According to r²SCAN, Sc2Rh2In (space group Immm) has a states at the Fermi level of 0.64 per eV per atom. At the r²SCAN level, Ga6Zr5 (space group Cmmm) shows a states at the Fermi level of 0.51 per eV per atom. According to r²SCAN, Ir5Fe2V (space group Fmm2) has a states at the Fermi level of 0.71 per eV per atom. According to r²SCAN, Nb3AlC (space group Cmcm) has a states at the Fermi level of 0.41 per eV per atom. According to r²SCAN, Ir3Rh4Co2 (space group C2/m) has a states at the Fermi level of 0.98 per eV per atom. At the r²SCAN level, IrYSi (space group P4/nmm) shows a states at the Fermi level of 0.38 per eV per atom. According to r²SCAN, MgNbCo2 (space group Fm-3m) has a states at the Fermi level of 0.35 per eV per atom. At the r²SCAN level, ScMgAuGa (space group F-43m) shows a states at the Fermi level of 0.29 per eV per atom.